Simulation summary

Task: estimate the r²SCAN result for Al3InAsP3 (Pmm2).
Answer: mean bond length at the P site for 4-fold coordination 2.430 Å